PET-OMat-S (machine-learned potential) gives Ta3W3Si2Ge (P-62m) a volume of the unit cell (9 atoms) of 142.5 Å³.
rigid-ion Morse (force field) gives rutile SnO2 (P4_2/mnm) a conventional cell volume of 71.80 Å³ and a number of atoms in the cell of 6.
HSE06 hybrid DFT predicts that HfZrV4Mo2C6 (Pm) has a unit cell volume of 154.6 Å³ and a number of formula units Z of 1.
TM gives LaGaSeS (Pm) a unit cell volume of 93.22 Å³ and a number of formula units Z of 1.
PET-OMat-S (machine-learned potential) predicts that HfGeSi4N8 (P1) has a unit cell volume (Z = 1) of 152.7 Å³ and a volume per atom of 10.91 Å³.
DFT-LDA gives ScIn2AlN4 (Cmmm) a unit cell volume of 175.1 Å³, a number of atoms in the cell of 16 and a volume per atom of 10.94 Å³.
vdW-DF3-opt2 predicts that B2 ScIr (Pm-3m) has a conventional cell volume of 32.88 Å³ and a number of atoms in the cell of 2.
r2SCAN meta-GGA gives K3Na2Sr3Nb4Mo4O24 (P4/mmm) a cell volume V of 500.4 Å³ and a number of atoms in the cell of 40.
r²SCAN+rVV10 predicts that GdYI5Br (P1) has a unit cell volume (Z = 1) of 356.4 Å³.
PET-MAD-S 1.6 (machine-learned potential) predicts that Mg6S5Se (P3m1) has a volume of the unit cell (Z = 1) of 279.4 Å³.
WC predicts that Cd2Zn2SSe3 (P3m1) has a unit cell volume (8 atoms) of 194.2 Å³ and a volume per atom of 24.28 Å³.
r2SCAN meta-GGA gives Cs2Be2O3 (P2_1/c) a unit cell volume (14 atoms) of 287.7 Å³.
MACE-MPA-0 (machine-learned potential) predicts that Ru2CoAl4 (P4/mmm) has a unit cell volume of 100.4 Å³, a number of atoms in the cell of 7 and a volume per atom of 14.34 Å³.
HSE06 hybrid DFT gives RbAuS2O8 (P-1) a unit cell volume (Z = 1) of 187.0 Å³ and a volume per atom of 15.58 Å³.
r2SCAN meta-GGA gives L12 Ni3Ge (Pm-3m) a cell volume V of 44.23 Å³ and a number of atoms in the cell of 4.
r²SCAN+rVV10 gives HgAu2SiTe4 (I222) a volume of the conventional unit cell of 473.9 Å³ and a number of atoms in the cell of 16.
r2SCAN meta-GGA gives ZnIn2TiO6 (R3) a conventional cell volume (hexagonal axes) of 345.0 Å³ and a number of formula units Z of 3.
r²SCAN+D3(BJ) predicts that CdHgZnS3 (P2_1) has a unit cell volume of 276.9 Å³ and a number of atoms in the cell of 12.
r²SCAN+rVV10 predicts that SrLuMgGa2Se6F (P312) has a unit cell volume (Z = 1) of 306.6 Å³ and a volume per atom of 25.55 Å³.
GGA-PBEsol gives Li2ZrO3 (Cmmm) a cell volume V of 128.0 Å³, a number of atoms in the cell of 12 and a volume per atom of 10.67 Å³.
GGA-PBEsol gives PbSb2O6-type SrSb2O6 (P-31m) a conventional cell volume (9 atoms) of 131.2 Å³.
GGA-PBE gives Ca5Mn17Sn8 (Amm2) a unit cell volume (60 atoms) of 1171 Å³.
PBE+U gives Ba2NiTl2O6 (Aea2) a unit cell volume of 741.4 Å³ and a number of formula units Z of 4.
GGA-PBE predicts that Cs4HFCl2 (Cmmm) has a unit cell volume of 552.8 Å³ and a number of atoms in the cell of 16.